Calculated properties

1. La3AlS6 (Cmc21): r2SCAN+rVV10 rms displacement along one axis at 0 K (La) 0.037 Å, rms displacement along one axis at 0 K (Al) 0.051 Å, rms displacement along one axis at 0 K (S) 0.053 Å
2. Ba6RhBi2 (P2_1/c): r2SCAN+rVV10 nearest neighbours (Ba–Rh) 2.94 Å, nearest neighbours (Ba–Bi) 3.55 Å
3. ScMoSnN (P-3m1): GGA-PBEsol bulk modulus 150 GPa
4. Na3TeO3F3 (R3): r²SCAN electrons per atom (filled shells, Te 5s) 0.7, band centre from the valence band top (filled shells, Te 5s) -8.86 eV, electrons per atom (filled shells, Te 5p) 1.2, band centre from the valence band top (filled shells, Te 5p) -4.59 eV, electrons per atom (filled shells, O 2p) 5.1, band centre from the valence band top (filled shells, O 2p) -1.09 eV
5. AgMnTiS4 (Imma): r²SCAN elastic constant (C11) 120 GPa, elastic constant (C12) 51.0 GPa, elastic constant (C13) 69.1 GPa, elastic constant (C22) 112 GPa, elastic constant (C23) 73.5 GPa, elastic constant (C33) 93.1 GPa
6. Ca3AlP3 (Pnma): r²SCAN (remark: without LO-TO splitting) highest zone-center phonon frequency 408 cm⁻¹
7. AgBiMo2O8 (I-4): r²SCAN largest shear thickness coupling k2 4.4 %, largest clamped film e31f 1.99 C/m², largest harvesting figure 5.6 GPa
8. NaLi3MnH6 (R-3m): r²SCAN Neel temperature 18 K, mean field temperature 23 K, Curie Weiss temperature -18 K, magnon bandwidth 13 meV, fastest magnon speed 5.6 km/s